Calculated properties

When orthorhombic TmTe3 (Cmcm) is calculated with r²SCAN+rVV10, the volume of the unit cell is 468.2 Å³, the number of formula units Z is 4 and the volume per atom is 29.26 Å³.

We ran GGA-PBEsol on rhombohedral CoAg (R-3m) and found that its volume of the unit cell (hexagonal axes) is 82.26 Å³ and its number of atoms in the cell is 6.

We ran r²SCAN+D3(BJ) on GeSeTe (Pmm2) and found that its volume of the unit cell (Z = 1) is 85.89 Å³.

When tetragonal Zr2Sn (I4/mcm) is calculated with r²SCAN+SOC, the volume of the unit cell (12 atoms) is 274.9 Å³ and the volume per atom is 22.91 Å³.

We ran r²SCAN on tetragonal V6WRu (I4/mmm) and found that its volume of the unit cell is 215.8 Å³ and its number of formula units Z is 2.

When tetragonal Ir8Co (I4/mmm) is calculated with GGA-PBEsol, the volume of the unit cell is 245.8 Å³ and the number of formula units Z is 2.

When CaYMn4Ge4 (P4/mmm) is calculated with r²SCAN, the volume of the unit cell is 184.8 Å³ and the number of formula units Z is 1.

We ran GGA-PBE on orthorhombic TaSiCSn (Pmm2) and found that its volume of the unit cell (Z = 1) is 68.25 Å³.

We ran r²SCAN on tetragonal Al5PAs2Sb2 (I-4m2) and found that its volume of the unit cell is 497.1 Å³ and its number of formula units Z is 2.

We ran GGA-PBEsol on orthorhombic ScTaB2 (Pmn2_1) and found that its volume of the unit cell is 94.63 Å³, its number of formula units Z is 2 and its volume per atom is 11.83 Å³.

We ran GGA-PBE on rhombohedral SnGe4Te5 (R3m) and found that its volume of the unit cell (hexagonal axes) is 873.6 Å³ and its number of atoms in the cell is 30.

We ran r²SCAN on orthorhombic U7B2C7 (Cmmm) and found that its volume of the unit cell (Z = 2) is 455.4 Å³.

When Ba5Rh3 (P63/mcm) is calculated with r²SCAN, the volume of the unit cell is 513.8 Å³, the number of formula units Z is 2 and the volume per atom is 32.11 Å³.

When cubic ThPb3 (Pm-3m) is calculated with GGA-PBEsol, the volume of the unit cell is 113.2 Å³ and the number of formula units Z is 1.

We ran r²SCAN+U on cubic HfV2O7 (Pa-3) and found that its volume of the unit cell is 699.2 Å³, its number of atoms in the cell is 40 and its volume per atom is 17.48 Å³.

We ran r²SCAN+rVV10 on cubic Ti2TaCo (Fm-3m) and found that its volume of the unit cell is 241.1 Å³ and its number of formula units Z is 4.

When tetragonal Ba2SeTe (P4/nmm) is calculated with r²SCAN, the volume of the unit cell is 371.6 Å³ and the number of formula units Z is 2.

We ran r²SCAN on hexagonal U2Os3Si (P6_3/mmc) and found that its volume of the unit cell (Z = 2) is 203.0 Å³ and its volume per atom is 16.92 Å³.

We ran r²SCAN+rVV10 on triclinic C31H41ClCuN5O (P1) and found that its volume of the unit cell (80 atoms) is 712.0 Å³.

When monoclinic TaWTi2C4 (C2/m) is calculated with HSE, the volume of the unit cell is 164.1 Å³ and the number of atoms in the cell is 16.

When orthorhombic K2AgP (Cmcm) is calculated with r²SCAN+rVV10, the volume of the unit cell (Z = 4) is 438.6 Å³.

We ran r²SCAN on B2 ScPt (Pm-3m) and found that its volume of the unit cell (2 atoms) is 35.44 Å³ and its volume per atom is 17.72 Å³.

When Ti3Pt (Pm-3n) is calculated with mBEEF, the volume of the unit cell (8 atoms) is 124.9 Å³.

When Hf2V2CN3 (C2/m) is calculated with GGA-PBEsol, the volume of the unit cell (16 atoms) is 163.2 Å³.